Simulation summary

1. Ag2SiS3 (Cmc21): DFT-r2SCAN refractive index for light polarized along the a axis 2.445, refractive index for light polarized along the b axis 2.494, n (E ∥ c) 2.517
2. Al$_{2}$Bi$_{2}$BaO$_{7}$ (R32): DFT-r2SCAN n (E ⊥ c) 1.876, n (E ∥ c) 1.755
3. S (P3$_{2}$21): DFT-r2SCAN n (E ⊥ c) 2.006, n (E ∥ c) 2.901; vs lab value: S (Fddd): refractive index 2.038 (native sulphur); S (α, orthorhombic, Fddd): refractive index 2.0377 (at 589 nm, orthorhombic)
4. ordered MgTe$_{0.2}$Se$_{0.8}$ (I$\bar{4}$m2): r2SCAN and r2SCAN+rVV10 n (E ⊥ c) 2.103, n (E ∥ c) 2.104